Computed values

## alpha-PbO2-type GeO2
r2SCAN meta-GGA results
isochoric heat capacity (50 K): 2.7 J/(mol K)
isochoric heat capacity (100 K): 13.2 J/(mol K)
isochoric heat capacity (200 K): 35.7 J/(mol K)
isochoric heat capacity (298 K): 50.4 J/(mol K)
isochoric heat capacity (600 K): 66.9 J/(mol K)
isochoric heat capacity (1000 K): 71.7 J/(mol K)
lab value: GeO2 (trigonal, C8 type, P3121): heat capacity = 52.09 J/(mol K) (298 K)

## Mg2Ru2Ge (P4/mbm)
r2SCAN meta-GGA results
energy above hull: 27 meV/atom
cohesive energy: 4.22 eV/atom
states at Fermi level: 0.46 per eV per atom
unenhanced Sommerfeld coefficient: 5.45 mJ/(mol K²)
density: 6.46 g/cm³

## Y2PdGa (P21/m)
r2SCAN meta-GGA results
energy above hull: 45 meV/atom
cohesive energy: 4.59 eV/atom
states at Fermi level: 0.62 per eV per atom
unenhanced Sommerfeld coefficient: 5.88 mJ/(mol K²)
density: 6.37 g/cm³

## PbIrBr6 (C2/m)
r2SCAN+rVV10 results
energy above hull: 80 meV/atom
cohesive energy: 2.96 eV/atom
states at Fermi level: 0.51 per eV per atom
unenhanced Sommerfeld coefficient: 9.68 mJ/(mol K²)
density: 5.54 g/cm³
formation energy with spin-orbit coupling: -0.490 eV/atom

## SrYAgSe3 (P21/m)
r2SCAN+rVV10 results
isochoric heat capacity (50 K): 63.0 J/(mol K)
isochoric heat capacity (100 K): 114.0 J/(mol K)
isochoric heat capacity (200 K): 139.2 J/(mol K)
isochoric heat capacity (298 K): 144.6 J/(mol K)
isochoric heat capacity (600 K): 148.2 J/(mol K)
isochoric heat capacity (1000 K): 149.4 J/(mol K)

## lucabindiite (KAs4O6Cl)
r2SCAN+rVV10 results
isochoric heat capacity (50 K): 76 J/(mol K)
isochoric heat capacity (100 K): 137 J/(mol K)
isochoric heat capacity (200 K): 199 J/(mol K)
isochoric heat capacity (298 K): 236 J/(mol K)
isochoric heat capacity (600 K): 278 J/(mol K)
isochoric heat capacity (1000 K): 292 J/(mol K)

## MgAgZnGa2 (Cmcm)
r2SCAN meta-GGA results
energy above hull: 99 meV/atom
cohesive energy: 2.36 eV/atom
states at Fermi level: 0.27 per eV per atom
unenhanced Sommerfeld coefficient: 3.15 mJ/(mol K²)
density: 6.41 g/cm³

## Mg3Rh2In (Cmmm)
r2SCAN meta-GGA results
energy above hull: 86 meV/atom
cohesive energy: 3.45 eV/atom
states at Fermi level: 0.40 per eV per atom
unenhanced Sommerfeld coefficient: 5.64 mJ/(mol K²)
density: 6.42 g/cm³